{"compound": "Ta5Al3C", "space_group": "P63/mcm", "method": "DFT (LDA)", "density [g/cm³]": 12.36, "energy above competing phases [meV/atom]": 40, "states at Fermi level [per eV per atom]": 0.31}
{"compound": "Cu₂VTe₂", "space_group": "No. 122", "method": "HSE06+D3", "density [g/cm³]": 6.93, "energy above competing phases [meV/atom]": 123}
{"compound": "amorphous Zn57Ga22Sn12In9 oxide", "method": "r2SCAN+rVV10", "remark": "a learned potential made the glass", "density [g/cm³]": 5.903, "Young's modulus [GPa]": 110.006, "mean coordination of the cations": 4.658, "mean bond length [Å]": 2.002, "formation energy [eV/atom]": -1.727}
{"compound": "Ba₂RhNbO₆", "space_group": "No. 225", "method": "DFT (r2SCAN)", "density [g/cm³]": 7.09, "energy above competing phases [meV/atom]": 12, "cohesive energy [eV/atom]": 5.97}
{"compound": "MnIn(BF₄)F₂", "space_group": "No. 5", "method": "r2SCAN+U", "density [g/cm³]": 3.06}
{"compound": "SrGeO₂", "space_group": "No. 4", "method": "DFT (r2SCAN)", "density [g/cm³]": 4.85, "energy above competing phases [meV/atom]": 71, "cohesive energy [eV/atom]": 5.17, "states at Fermi level [per eV per atom]": 0.00}
{"compound": "non-crystalline B₀.₅Al₀.₂₅Zn₀.₂₅Ox", "method": "r2SCAN+rVV10", "remark": "a learned potential made the glass", "density [g/cm³]": 3.050, "Young's modulus [GPa]": 64.711, "mean coordination of the cations": 3.715, "mean bond length [Å]": 1.677, "formation energy [eV/atom]": -2.507}
{"compound": "amorphous Sn52Ge30In18 oxide", "method": "r2SCAN+rVV10", "remark": "a learned potential made the glass", "density [g/cm³]": 6.12}